DFT results

[r2SCAN+U] CaFe2O4-type CaCo2O4: elastic constant C11 = 367 GPa, elastic constant C12 = 96.3 GPa, elastic constant C13 = 135 GPa, elastic constant C22 = 462 GPa, elastic constant C23 = 137 GPa, elastic constant C33 = 390 GPa
[r2SCAN] CuAs2O4 in P42/mbc: site-projected magnetic moment of Cu = 0.69 μB
[r2SCAN] Fe6AlSnC2 in P4/mmm, P4/mmm atomic arrangement with 33% mixed pairs: magnetization M = 1.14 μ_B/atom
[r2SCAN+rVV10] NiNF in P-3m1: shear elastic modulus = 42.7 GPa, Young modulus = 107 GPa, Poisson ratio = 0.26, crystallographic density Dx = 5.20 g/cm³, bulk modulus under hydrostatic loading = 64.4 GPa, universal anisotropy index (5G_V/GR + KV/KR − 6) = 1.4
[GFN1-xTB (tight binding)] Al3P2As in Imm2: lowest q = 0 optical phonon frequency ν_opt (minus sign if imaginary) = 87.77 cm-1
[r2SCAN] Ti2AuAl3 in R-3m: log-log slope of magnetic moment versus volume = 4.12, bulk modulus under hydrostatic loading = 126 GPa
[HSE06] Ga4N2PAs in Cm, (010) facet, film 5.3 angstroms in thickness (remark: doubtful: it includes the strain energy of another functional's geometry): surface formation energy = 0.45 J m⁻²
[r2SCAN+rVV10] Sr8CuN2 in C2/m: cell volume per atom = 42.4 Å^3/atom
[r2SCAN + SOC] Mg3MnO2(BO3)2 in C2/m: MCA constant = 0.045 MJ/m³, MAE = 0.037 meV per magnetic atom, total spin magnetisation (μ₀M_spin) = 0.27 T
[PET-OMat-S (machine-learned potential)] Sc10CuAu in I4/mmm: C44 = 38.74 GPa, Poisson's ratio (Hill) = 0.317, longitudinal acoustic velocity (polycrystalline average) = 4.468 km/s, vt (polycrystal) = 2.312 km/s, Debye temperature from elastic constants = 271.9 K
[mBEEF] Nb2AgRuIr2Cu2 in Pmmm, superlattice with a 2 + 2 repeat (remark: doubtful: it includes the strain energy of another functional's geometry): formation energy per atom = -0.06 eV per atom
[rVV10] TaGaSCl4 in C2: lowest q = 0 optical phonon frequency ν_opt (minus sign if imaginary) = 20.66 cm-1
[r2SCAN] Ti4GaGe7 in I-4m2: mean Bader basin volume V_Bader of Ti = 10.7 Å³, mean Bader basin volume V_Bader of Ga = 15.6 Å³, mean Bader basin volume V_Bader of Ge = 19.0 Å³
[r2SCAN] Mn2Ti7Nb2N9 in I4/mmm: magnetization M = 0.00 μ_B/atom
[HSE06] SrSmAl3O7 in Cmm2 (remark: 4f levels left out): computed energy gap = 5.96 eV
[r2SCAN] half-Heusler MgCuBi in F-43m: N(EF) with SOC = 0.14 per eV per atom
[G0W0+BSE] baddeleyite-type TiO2 in P21/c: binding energy of the lowest zero-momentum exciton = 0.369 eV, photon energy of the first optically allowed exciton resonance = 3.478 eV, refractive index at 589 nm including excitonic effects = 2.694; vs measured: TiO2 (phase not stated): refractive index 2.58; TiO2 (rutile, P42/mnm): exciton binding energy 6 meV
[r2SCAN+rVV10 shifted to the HSE06 gap] BaSrPI in R3m: computed blueshift of the absorption onset from the bandgap = 0.03 eV, energy at which direct absorption first reaches 10 per micrometre = 2.71 eV, 589 nm absorption coefficient due to k-conserving transitions = 0.00 per μm, maximum theoretical PV efficiency for a 0.5-micrometer-thick absorber (direct absorption only) = 19.0 %
[B1WC] IrSiSe in P21/c, in the IrSiTe lattice: computed smallest valence-to-conduction band gap at the same k-point = 1.748 eV
[r2SCAN+rVV10 with HSE06 band edges] GeSiSe3 in C2/m, H_i: ZPL (e⁻ capture at q = 0) = 0.96 eV, lattice reorganization energy λ (e⁻ capture, initial q = 0) = 0.71 eV
[r2SCAN] Sc2IrIn in P4/mmm, (110) facet: surface formation energy = 1.24 J m⁻²
[r2SCAN with HSE06 band edges] ordered ZnGeAs0.5P1.5 in C2, V_P, 2b lattice site, (x, y, z) = (0, 0.76, 0.5), growth limit where this defect forms most easily (remark: further charges may be stable): energy of defect formation with the Fermi level at the gap centre = 1.56 eV
[r2SCAN + SOC] Ge3SCl4 in Cc: spin splitting ΔEVB = 1 meV, spin-splitting energy ΔE (CB) = 14 meV
[r2SCAN+U+rVV10] Fe2TcI8 in C2/m: zz component of the Fe electric-field-gradient tensor in its principal axis system = 16.1 ×10²¹ V/m², iron electric field gradient (EFG) asymmetry parameter = 0.65, zz component of the Tc electric-field-gradient tensor in its principal axis system = 0.82 ×10²¹ V/m², technetium electric field gradient (EFG) asymmetry parameter = 0.08, magnitude of CQ(Tc) = 2.56 MHz, max. NQR freq. (Tc) = 0.427 MHz